First-principles data

Sc$_3$BC$_3$ (space group No. 123); BLYP; enthalpy of formation: -0.76 eV atom⁻¹
AlCo3Pt2 (space group P2/m); r2SCAN (remark: doubtful: the cell isn't fully relaxed); enthalpy of formation: -0.22 eV atom⁻¹
C10H8AgN2O10V4 (space group P-1); r2SCAN+rVV10; enthalpy of formation: -0.99 eV atom⁻¹
Na$_3$Y$_2$AcTe$_6$ (space group No. 12); r2SCAN+rVV10; enthalpy of formation: -1.59 eV atom⁻¹
NaAlH$_4$ (space group No. 88); r2SCAN; enthalpy of formation: -0.21 eV atom⁻¹; vs measured: formation enthalpy -115.5 kJ/mol, or -0.1995 eV/atom (298 K)
CaRuAs (space group No. 187); RPA@r2SCAN; enthalpy of formation: -0.44 eV atom⁻¹
K$_2$Ti(O$_2$)F$_4$·H$_2$O (space group No. 14); r2SCAN; enthalpy of formation: -2.46 eV atom⁻¹
GdV$_{0.125}$Ga$_{0.875}$O$_3$ (space group No. 62), random substitutional alloy; r2SCAN+U; enthalpy of formation: -3.05 eV atom⁻¹
Zn$_2$PN$_3$ (space group No. 36); vdW-DF3-opt1; enthalpy of formation: -0.54 eV atom⁻¹
MnTi$_7$O$_{16}$ (space group No. 10); r2SCAN; enthalpy of formation: -3.14 eV atom⁻¹
ordered InTe$_{0.75}$Se$_{0.25}$ (space group No. 31); r2SCAN+rVV10; enthalpy of formation: -0.34 eV atom⁻¹
Rb$_2$LiScH$_6$ (space group No. 225); PBEsol; enthalpy of formation: -0.30 eV atom⁻¹
MgV$_4$AlC$_2$ (space group No. 187); r2SCAN+SOC; enthalpy of formation: -0.47 eV atom⁻¹
GaF$_3$ (space group No. 167); RPBE; enthalpy of formation: -2.48 eV atom⁻¹; vs measured: formation enthalpy -1163 kJ/mol (hexagonal)
TiPtHg (space group No. 129); SG4; enthalpy of formation: -0.50 eV atom⁻¹
ordered MnAs$_{1.5}$P$_{2.5}$ (space group No. 1); r2SCAN; enthalpy of formation: -0.19 eV atom⁻¹
Ba$_2$MgZn$_3$In$_4$ (space group No. 115); r2SCAN; enthalpy of formation: -0.39 eV atom⁻¹
NbTiAl (space group No. 74); r2SCAN+rVV10 (remark: doubtful: it includes the strain energy of another functional's geometry); enthalpy of formation: -0.18 eV atom⁻¹
C$_{22}$H$_4$F$_8$O$_2$ (space group No. 2); r2SCAN+rVV10; enthalpy of formation: -0.48 eV atom⁻¹
Hf$_2$VS$_4$Te$_2$ (space group No. 12), 2D sheet, 1-layer slab; BEEF-vdW (remark: doubtful: it includes the strain energy of another functional's geometry); enthalpy of formation: -1.04 eV atom⁻¹
InGa$_2$AlAs$_4$ (space group No. 121); HSE06; enthalpy of formation: -0.47 eV atom⁻¹
L12 LuPd$_3$; AM05; enthalpy of formation: -0.87 eV atom⁻¹
MgLa$_2$MnO$_6$ (space group No. 148); PBEsol; enthalpy of formation: -3.00 eV atom⁻¹
MgZn4S5 (space group I-4); r2SCAN+D3(BJ)-ATM; enthalpy of formation: -1.16 eV atom⁻¹